First-principles data

crystal; space group; functional; electric field gradient V_zz at Ga [×10²¹ V/m²]; quadrupole asymmetry parameter for gallium; modulus of the gallium nuclear quadrupole coupling e²Qq/h [MHz]; highest ν_NQR(Ga) [MHz]; electric field gradient V_zz at Sn [×10²¹ V/m²]; quadrupole asymmetry parameter for tin
Ti₅GaSn₃; #193; r²SCAN; 2.93; 0.00; 12.1; 6.07; -10.1; 0.72